Computed values

Tl2BrCl in Pmn21 by r2SCAN+rVV10 -> total magnetic moment 0.00 μB per formula unit
Cu2SrO2 in I41/amd by r2SCANh -> magnetic moment 0.00 μB/formula unit